RbNiRhS$_3$ (P2$_1$/m, monoclinic)
functional: r²SCAN
distance to the next valence band of its spin: 0.11 eV

ZnVO(PO$_4$) (C2/c, monoclinic)
functional: r²SCAN+U
distance to the next valence band of its spin: 0.00 eV

Rb$_2$PuF$_7$ (C2/c, monoclinic)
functional: r²SCAN
distance to the next valence band of its spin: 0.00 eV
distance to the valence top of the other spin: 0.77 eV

NaTl$_2$Cr$_3$F$_{12}$ (C2/m, monoclinic)
functional: r²SCAN+U
distance to the next valence band of its spin: 0.00 eV

RhTiF6 (#2)
functional: r²SCAN+U
distance to the next valence band of its spin: 0.21 eV

La$_3$Co$_2$O$_9$ (Cc, monoclinic)
functional: r²SCAN+U
distance to the next valence band of its spin: 0.00 eV

V$_2$(OH)$_2$BrCl (P3m1, trigonal)
functional: r²SCAN+U+rVV10
distance to the next valence band of its spin: 0.01 eV

Rb$_2$CaNiF$_6$ (Fm$\bar{3}$m, cubic)
functional: r²SCAN+U
distance to the next valence band of its spin: 0.00 eV

MnONH (R3m, rhombohedral)
functional: r²SCAN+rVV10
distance to the next valence band of its spin: 0.00 eV

RbNpCl$_2$F$_6$ (Immm, orthorhombic)
functional: r²SCAN+rVV10
distance to the next valence band of its spin: 0.50 eV
distance to the valence top of the other spin: 1.49 eV

Tl3Sc2PuTe6 (C2/m)
functional: r²SCAN+rVV10
distance to the next valence band of its spin: 0.34 eV

LiMnTiF$_6$ (P321, trigonal)
functional: r²SCAN+U
distance to the next valence band of its spin: 0.00 eV
distance to the valence top of the other spin: 1.48 eV

La$_2$MgMoO$_6$ (P$\bar{1}$, triclinic)
functional: r²SCAN+U
distance to the next valence band of its spin: 0.00 eV

Cd$_4$MnSeS$_4$ (I$\bar{4}$, tetragonal)
functional: r²SCAN+rVV10
distance to the next valence band of its spin: 0.00 eV

Na$_2$LiPuCl$_6$ (R3, rhombohedral)
functional: r²SCAN+rVV10
distance to the next valence band of its spin: 0.23 eV
distance to the valence top of the other spin: 2.55 eV

CsCe(CO$_3$)$_2$ (C2/c, monoclinic)
functional: r²SCAN+U
distance to the next valence band of its spin: 0.00 eV
distance to the valence top of the other spin: 2.06 eV

Rb$_7$EuFe$_6$O$_2$(PO$_4$)$_8$ (P$\bar{1}$, triclinic)
functional: r²SCAN+U
distance to the next valence band of its spin: 0.07 eV
distance to the valence top of the other spin: 0.05 eV

SrFeN$_2$ (P$\bar{1}$, triclinic)
functional: r²SCAN
distance to the next valence band of its spin: 0.12 eV